DFT results

tetragonal Ta₃In [P4/mmm] by PET-OMat-S (machine-learned potential) → cell volume V (Z = 1) 76.17 Å³
hexagonal LaCl3 [P63/m] by MACE-MPA-0 (machine-learned potential) → cell volume V (8 atoms) 218.8 Å³
hexagonal zinc monoxide [P6₃/mmc] by rev-vdW-DF2 (remark: doubtful) → cell volume V (4 atoms) 57.80 Å³
tetragonal In₄GeBi₂S [I4̄2m] by PET-MAD-S 1.6 (machine-learned potential) → cell volume V (Z = 2) 522.6 Å³
monoclinic HfZr₂TiS₆O₂ [C2] by r2SCAN → cell volume V 528.9 Å³, number of atoms in the cell 24, volume per atom 22.04 Å³
cubic Th₃InN [Pm3̄m] by r2SCAN → cell volume V (Z = 1) 125.5 Å³, volume per atom 25.10 Å³
tetragonal BaCoSn₃ [I4mm] by r2SCAN → cell volume V (10 atoms) 253.3 Å³
Nb6PtGe [Pm-3] by r²SCAN+rVV10 → cell volume V (Z = 1) 136.4 Å³, volume per atom 17.05 Å³
Y2Ag2Cd [I4/mmm] by PBE → cell volume V (Z = 2) 235.2 Å³
triclinic Mg₃ZnGe₄As₈ [P1] by HISS → cell volume V 382.3 Å³, number of atoms in the cell 16
orthorhombic Nb₄AuAl [Cmmm] by r2SCAN → cell volume V 208.7 Å³, number of atoms in the cell 12
AlTi2V2N3 [P63/mmc] by r2SCAN → cell volume V (16 atoms) 172.2 Å³
B20 RhSi [P213] by r2SCAN → cell volume V (Z = 4) 102.6 Å³, volume per atom 12.83 Å³
monoclinic FeTiGeO₅ [Cc] by r²SCAN+U → cell volume V (32 atoms) 389.8 Å³
orthorhombic NbWAsP [Imm2] by TM → cell volume V (Z = 2) 125.9 Å³
tetragonal Pd₂AuZn₃ [P4/mmm] by OFR2 → cell volume V 85.92 Å³, number of formula units Z 1